Simulation summary

- monoclinic Ga15PbSnSb15 (gallium lead tin antimonide) (Cm), (010) slab: r²SCAN surface energy γ 0.56 J/m2
- AlB3P2Bi2 (Cmm2): LDA lowest zone-center optical phonon frequency (negative if imaginary) -54.16 cm⁻¹
- cubic YPdAu4 intermetallic (F-43m): HSE06 (remark: without LO-TO splitting) highest optical phonon frequency at Γ 235 cm⁻¹
- Rb2SiAs2 (Ibam), at 300 K: r2SCAN+rVV10 median vg (heat carriers, highest-κ direction) 2.3 km s⁻¹, median relaxation time τ of the heat carriers in the direction of maximum thermal conductivity 7.4 ps
- tetragonal Zr4MnCu intermetallic (I422), (110) slab: r²SCAN work function Φ 3.34 eV
- orthorhombic Co2AsO5H (Pnnm): r2SCAN+U bulk modulus 91 GPa
- tetragonal Pb3Cd2S5 (lead cadmium sulfide) (I4/mmm), (100) biaxial strain, ε = -0.75%: HISS+SOC computed energy gap 0.77 eV
- C16H15N3OS (P-1): r2SCAN + SOC r2SCAN Eg w/ SOC 3.68 eV